Within GFN1-xTB (tight binding), gallia (Ia-3) is found to have a unit cell volume (Z = 16) of 864.6 Å³ and a volume per atom of 10.81 Å³.

Ga3In2As5 (Imm2) was studied in GFN1-xTB (tight binding), where its unit cell volume equals 491.9 Å³ and its number of formula units Z equals 2.

Ag3Au (P-6m2) was studied in EAM (force field), where its unit cell volume equals 68.15 Å³, its number of atoms in the cell equals 4 and its volume per atom equals 17.04 Å³.

Rb2LiCmI6 (Fm-3m) was studied in r²SCAN+rVV10, where its unit cell volume equals 1681 Å³ and its number of atoms in the cell equals 40.

Within DFT-PBEsol, TiNiZn4Cd2 (P4/mmm) is found to have a unit cell volume (Z = 1) of 120.8 Å³ and a volume per atom of 15.10 Å³.

Within r²SCAN+U, SrFe2P2O8 (P21/c) is found to have a conventional cell volume (52 atoms) of 641.7 Å³.

Y3TeSe2 (P-3m1) was studied in r²SCAN+rVV10, where its conventional cell volume (Z = 1) equals 152.0 Å³.

Within r²SCAN+rVV10, BiPtCa (Pnma) is found to have a volume of the conventional unit cell of 283.1 Å³ and a number of formula units Z of 4.

MoWN2 (Pmm2) was studied in DFT-PBE, where its cell volume V equals 41.21 Å³ and its number of atoms in the cell equals 4.

Within r²SCAN+rVV10, α-rubidium azide is found to have a unit cell volume of 287.5 Å³ and a number of formula units Z of 4.

Sn5AuIr4WSc4Li5 (I-4) was studied in r²SCANh, where its unit cell volume (Z = 2) equals 660.8 Å³.

Within DFT (r2SCAN), Al2NP (R3m) is found to have a conventional cell volume (hexagonal axes) of 179.7 Å³, a number of atoms in the cell of 12 and a volume per atom of 14.98 Å³.

BiTl2Au (Cmcm) was studied in r²SCAN+rVV10, where its cell volume equals 431.8 Å³ and its number of formula units Z equals 4.

MoTaSe (P4/nmm) was studied in r²SCAN+rVV10, where its volume of the unit cell equals 110.0 Å³, its number of formula units Z equals 2 and its volume per atom equals 18.33 Å³.

Hf5C2Ge2Sn (R3m) was studied in DFT (r2SCAN), where its unit cell volume (hexagonal axes, Z = 3) equals 611.9 Å³.

Be3Ni (Pm-3m) was studied in DFT (r2SCAN), where its conventional cell volume equals 33.55 Å³ and its number of atoms in the cell equals 4.

Within MACE-MPA-0 (machine-learned potential), Ni4PtMn3Fe (Imm2) (remark: not the ground state) is found to have a cell volume (Z = 2) of 222.6 Å³.

Pd6Ge2Te (P-62m) was studied in r²SCAN+rVV10, where its unit cell volume (18 atoms) equals 286.4 Å³.

Within hybrid DFT (HSE06), Sc5Ge3 (P63/mcm) is found to have a volume of the conventional unit cell of 321.3 Å³ and a number of atoms in the cell of 16.

CuZnBa (P-6m2) was studied in DFT (LDA), where its cell volume equals 71.87 Å³ and its number of formula units Z equals 1.

BiSb3Se6 (R3m) was studied in PBE+D3, where its volume of the unit cell (hexagonal axes, Z = 3) equals 831.3 Å³.

Pb2CSn (Ama2) was studied in DFT-PBEsol, where its unit cell volume equals 401.9 Å³ and its number of formula units Z equals 4.

Within hybrid DFT (HSE06), KSn2S4 (Cm) is found to have a unit cell volume (Z = 4) of 845.5 Å³.

Hf7Ca2O16 (R-3) was studied in DFT (r2SCAN), where its cell volume (hexagonal axes) equals 913.5 Å³, its number of formula units Z equals 3 and its volume per atom equals 12.18 Å³.